Within r2SCAN+SOC, monoclinic Ba1 Ge1 O5 Zr1 in C2/c, #15 is found to have a valence-band spin splitting of 0.00 meV, a linear-in-k valence-band spin-splitting parameter of 0.00 eV Å, a conduction-electron spin splitting of 0.00 meV and a coefficient α of the linear-in-k spin splitting in the conduction band of 0.00 eV Å.
tetragonal In1 Rh4 V4 Zn3 in I4mm, #107 was studied in DFT (r2SCAN) (remark: doubtful: the cell and its end members may not have kept one structure), where its enthalpy of mixing ΔH$_{mix}$ from the P4/nmm end members VRhZn and VRhIn equals 34.85 meV per atom.
Within r2SCAN with HSE06 band edges, Cl on O's site in La2TiO5 in Pnma (site 4c at 0.26 0.25 0.38) is found to have a (+/0) level relative to the valence band maximum of 4.09 eV, a (+/0) level's depth below the conduction band minimum of 1.04 eV, a (0/-) level relative to the valence band maximum of 4.26 eV and a (0/-) level's depth below the conduction band minimum of 0.86 eV.
monoclinic lutetium pyrosilicate (Lu$_{2}$Si$_{2}$O$_{7}$) in C2/m, #12 was studied in r2SCANh, where its low-frequency dielectric constant equals 8.2.
orthorhombic Gd$_{2}$TiO$_{5}$ was studied in DFT (r2SCAN), where its heat capacity per unit mass at 300 K equals 0.358 J g⁻¹ K⁻¹.
Within hybrid DFT (HSE06), β-manganese dioxide in P4$_{2}$/mnm, #136 is found to have a high-frequency dielectric constant of 8.50, an index of refraction of 2.92, an optical birefringence of 0.203, a below-bandgap Fresnel reflectance of 0.239 and an electronic dipole polarizability of 4.73 Å³ per formula unit. In the lab, MnO2 (P42/mnm) shows a refractive index of 2.4 (pyrolusite, at 589 nm).
Hg2SeS in I-42d was studied in r2SCAN+rVV10, where its 450 nm reflectance equals 32 %, its 550 nm reflectance equals 30 %, its 633 nm reflectance equals 29 % and its 650 nm reflectance equals 28 %.
Within DFT (r2SCAN), trigonal Co2 Fe7 in P-3m1, #164 is found to have a magnetisation μ$_{0M}$ of 2.49 T and a spin polarization P at the Fermi energy of -23 %.
tetragonal Ag1 Ca2 in I4/mmm, #139 was studied in BLYP, where its frequency of the lowest Γ-point optical mode (negative values denote imaginary frequencies) equals 112.3 cm-1.
monoclinic Fe2 O18 Se6 Zn3 in P2$_{1}$/c, #14 was studied in r2SCAN+U, where its C11 equals 129 GPa, its C12 equals 33.2 GPa, its C13 equals 45.3 GPa, its C22 equals 71.3 GPa, its C23 equals 33.5 GPa and its C33 equals 78.5 GPa.
Within DFT (PBEsol), tetragonal Ag4 Al3 Ca2 Mg1 in P-4m2, #115 is found to have an average volume per atom of 20.9 Å³ per atom.
Within EAM (force field), rhombohedral Co2 Cu3 Pt2 in R3m, #160 is found to have a C$_{44}$ of 44.84 GPa, an isotropic Poisson ratio (VRH) of 0.362, a polycrystalline longitudinal sound velocity of 4.107 km/s, a transverse wave speed c$_{T}$ in a polycrystalline solid of 1.908 km/s and a Debye temperature Θ$_{D}$ from the average sound velocity of 277.0 K.